DFT results

We ran DFT-r2SCAN on AgBi2IrO8 (Cmmm) and found that its mean Ag Bader volume is 14.9 Å^3, its mean Bi Bader volume is 15.0 Å^3, its mean Ir Bader volume is 11.2 Å^3 and its mean O Bader volume is 12.9 Å^3.
When VHCl4 (C2/c) is calculated with r²SCAN+U+rVV10, the mean V Bader volume is 9.3 Å^3, the mean H Bader volume is 2.7 Å^3 and the mean Cl Bader volume is 28.3 Å^3.
We ran DFT-r2SCAN on Y2Ni3PtSi4 (P-4m2) and found that its mean Y Bader volume is 14.2 Å^3, its mean Ni Bader volume is 14.6 Å^3, its mean Pt Bader volume is 22.6 Å^3 and its mean Si Bader volume is 14.3 Å^3.
When Nb3V2Ru (Cmmm) is calculated with DFT-r2SCAN, the mean Nb Bader volume is 16.3 Å^3, the mean V Bader volume is 12.8 Å^3 and the mean Ru Bader volume is 19.7 Å^3.
We ran DFT-r2SCAN on Nb6NiAl2 (P-62m) and found that its mean Nb Bader volume is 17.5 Å^3, its mean Ni Bader volume is 16.0 Å^3 and its mean Al Bader volume is 15.7 Å^3.
When NaCd2OsO6 (P21/c) is calculated with DFT-r2SCAN, the mean Na Bader volume is 7.8 Å^3, the mean Cd Bader volume is 14.8 Å^3, the mean Os Bader volume is 9.2 Å^3 and the mean O Bader volume is 13.0 Å^3.
When tetragonal La8PdGe5 (lanthanum palladium germanide) (I-4) is calculated with DFT-r2SCAN, the mean La Bader volume is 25.0 Å^3, the mean Pd Bader volume is 33.6 Å^3 and the mean Ge Bader volume is 35.3 Å^3.
When HfZrCuIn (P4mm) is calculated with DFT-r2SCAN, the mean Hf Bader volume is 16.9 Å^3, the mean Zr Bader volume is 17.1 Å^3, the mean Cu Bader volume is 18.4 Å^3 and the mean In Bader volume is 24.5 Å^3.